Simulation summary

MACE-MPA-0 (machine-learned potential) run on GaPO4 in C2221 finished: cell volume V = 373.2 Å³, number of atoms in the cell = 24